yttrium scandium oxide (YSc3O) in No. 14 by DFT (r2SCAN) => C46 -2.4 GPa
palladium iridium selenide (PdIrSe4) in No. 10 by r2SCAN+rVV10 => C11 75.7 GPa, C12 42.1 GPa, C13 46.6 GPa, C22 166 GPa, C23 55.6 GPa, C33 176 GPa
intermetallic Y4Zn2GaAl in No. 166 by DFT (r2SCAN) => C11 137 GPa, C12 40.0 GPa, C13 27.5 GPa, C33 149 GPa, C44 38.9 GPa, C14 -15.8 GPa
lanthanum hafnium oxide (La2Hf2O7) in No. 36 by DFT (r2SCAN) => C11 341 GPa, C12 72.3 GPa, C13 102 GPa, C22 142 GPa, C23 49.7 GPa, C33 203 GPa
palladium chromium oxide (PdCrO4) in No. 65 by DFT (r2SCAN) => C44 175 GPa, C55 65.1 GPa, C66 27.1 GPa
YNiAl5 in P4/mmm by DFT (r2SCAN) => C11 217 GPa, C12 30.5 GPa, C13 40.7 GPa, C33 217 GPa, C44 59.4 GPa, C66 73.1 GPa
C32H32N2 in No. 2 by r2SCAN+rVV10 => C44 7.8 GPa, C55 6.9 GPa, C66 5.0 GPa, C14 1.5 GPa, C15 0.1 GPa, C16 0.2 GPa
CoPSe in No. 14 by DFT (r2SCAN) => C44 102 GPa, C55 83.5 GPa, C66 113 GPa, C15 12.5 GPa, C25 -5.6 GPa, C35 -14.8 GPa
Al3CoCuHf3Ir in No. 174 by DFT (r2SCAN) => C11 274 GPa, C12 90.3 GPa, C13 128 GPa, C33 195 GPa, C44 122 GPa
intermetallic NbNi2Rh in No. 59 by DFT (r2SCAN) => C44 93.4 GPa, C55 80.1 GPa, C66 84.9 GPa
intermetallic La7In3 in No. 71 by DFT (r2SCAN) => C11 62.9 GPa, C12 27.0 GPa, C13 41.5 GPa, C22 86.0 GPa, C23 8.4 GPa, C33 75.4 GPa
intermetallic Sr2AgGa3Al4 in No. 115 by DFT (r2SCAN) => C11 101 GPa, C12 39.0 GPa, C13 39.9 GPa, C33 118 GPa, C44 41.6 GPa, C66 37.9 GPa
β-Mg2O7V2 by DFT (r2SCAN) => C44 37.2 GPa, C55 47.8 GPa, C66 54.2 GPa, C14 6.4 GPa, C15 3.6 GPa, C16 8.1 GPa
zinc aluminum sulfide (ZnAl5S8) in No. 216 by DFT (r2SCAN) => C11 123 GPa, C12 78.8 GPa, C44 42.6 GPa
chromium zirconium sulfide (Cr2ZrS4) in No. 12 by DFT (r2SCAN) => C11 136 GPa, C12 53.6 GPa, C13 50.2 GPa, C22 143 GPa, C23 33.0 GPa, C33 131 GPa
samarium copper germanide (Sm3Cu4Ge4) in No. 71 by DFT (r2SCAN) => C44 51.4 GPa, C55 70.9 GPa, C66 85.0 GPa